First-principles data

## GaAl<sub>2</sub>N<sub>3</sub>, (010) thin film, t<sub>film</sub> ≈ 14 Å, surface ∥ parent {110}_cubic, outermost Al → In
HSEsol results
calculated minimum vertical band gap: 2.536 eV

## MgPb2Sn2S5 (R3m)
DFT-HSE06 results
calculated minimum vertical band gap: 0.587 eV

## monoclinic Cs<sub>2</sub>KCo<sub>3</sub>Se<sub>6</sub> (C2/m, #12), -2.4% biaxial strain parallel to (100)
vdW-DF results
calculated minimum vertical band gap: 0.666 eV

## C10H6Se2 (P-1)
DFT (LDA) results
calculated minimum vertical band gap: 2.344 eV